First-principles data

At the PBE level, GaAlP2 in P-4m2 shows a unit cell volume of 83.49 Å³ and a number of formula units Z of 1. According to r2SCAN, MgCdTi2O6 in R3 has a unit cell volume (hexagonal axes) of 329.1 Å³, a number of formula units Z of 3 and a volume per atom of 10.97 Å³. According to SG4, Mo in Im-3m has a unit cell volume (2 atoms) of 30.72 Å³ and a volume per atom of 15.36 Å³. According to r2SCAN, CsPbTaO4 in Cm has a unit cell volume (14 atoms) of 253.8 Å³. At the PBE+U level, Na2VGeO5 in P4/nmm shows a unit cell volume of 234.9 Å³ and a number of atoms in the cell of 18. According to r2SCAN, Ca2C in Fm-3m has a unit cell volume (Z = 4) of 244.9 Å³. At the r2SCAN+rVV10 level, Pb2HgO2Cl2 in C2/m shows a unit cell volume of 301.0 Å³, a number of formula units Z of 2 and a volume per atom of 21.50 Å³. According to r2SCAN, Ba3SrPt3Si20 in Pm-3n has a unit cell volume of 1106 Å³ and a number of atoms in the cell of 54. According to M06-SX, NaAlO2 in I-42d has a unit cell volume (16 atoms) of 193.5 Å³ and a volume per atom of 12.09 Å³. According to optB86b-vdW, Zr2WMo3N6 in P312 has a unit cell volume of 128.1 Å³ and a number of formula units Z of 1. According to PBEsol, ordered Ta0.25Nb0.75P2 in P1 has a unit cell volume of 187.4 Å³, a number of atoms in the cell of 12 and a volume per atom of 15.61 Å³. According to PBE, Fe2P-type Pt2Ge has a unit cell volume of 142.8 Å³, a number of atoms in the cell of 9 and a volume per atom of 15.87 Å³. At the PBEsol level, TiVO4 in I-4m2 shows a unit cell volume (Z = 2) of 131.4 Å³. According to PET-OMat-S+D3(BJ) (machine-learned potential), ordered Ba0.375Sr0.625TiO3 in P4/mmm has a unit cell volume of 493.1 Å³ and a number of atoms in the cell of 40. According to r2SCAN, W2Mo4RuRh in Pmmm has a unit cell volume of 122.4 Å³ and a number of formula units Z of 1. According to r2SCAN, pseudobrookite Ga2TiO5 has a unit cell volume of 354.9 Å³ and a number of atoms in the cell of 32. According to r2SCAN, CuZr3S6 in P1 has a unit cell volume (20 atoms) of 422.4 Å³ and a volume per atom of 21.12 Å³. At the r2SCAN+rVV10 level, BiSbCl6 in P1 shows a unit cell volume (8 atoms) of 237.7 Å³ and a volume per atom of 29.71 Å³. According to r2SCAN, GaAlTe3 in Cc has a unit cell volume (20 atoms) of 646.0 Å³ and a volume per atom of 32.30 Å³. According to r2SCAN, LiNbIrIn in F-43m has a unit cell volume of 253.6 Å³ and a number of formula units Z of 4. At the LDA level, Ga2NP in P-6m2 shows a unit cell volume of 65.70 Å³ and a number of formula units Z of 1. According to r2SCAN, Mg2MnRuAs2 in Ibam has a unit cell volume of 407.8 Å³ and a number of formula units Z of 4. According to PET-OMat-S (machine-learned potential), LaCoPb2 in Cmcm has a unit cell volume of 414.2 Å³, a number of formula units Z of 4 and a volume per atom of 25.89 Å³. According to PET-OMat-S (machine-learned potential), HfTiZr2O8 in I-42m has a unit cell volume of 269.2 Å³ and a number of formula units Z of 2. According to HSE06, B8As3P5 in Cm has a unit cell volume (Z = 2) of 392.2 Å³. At the LDA level, CO2 (carbon dioxide) in Pbcn shows a unit cell volume (Z = 4) of 151.3 Å³. According to r2SCAN+rVV10, K3NdAs2S8 in C2/c has a unit cell volume (56 atoms) of 1522 Å³. At the r2SCAN level, beta-NiGa shows a unit cell volume of 23.84 Å³ and a number of formula units Z of 1. At the r2SCAN level, Mo2Ni3P in R-3m shows a unit cell volume (hexagonal axes) of 212.8 Å³, a number of formula units Z of 3 and a volume per atom of 11.82 Å³. At the r2SCAN level, ZrPdB in Cmcm shows a unit cell volume (12 atoms) of 164.9 Å³. According to PBEsol, ZnAt2 in I-42d has a unit cell volume (12 atoms) of 466.5 Å³. At the PBEsol level, ordered In0.5Ga0.25Al0.25P in Cm shows a unit cell volume of 725.3 Å³ and a number of atoms in the cell of 32.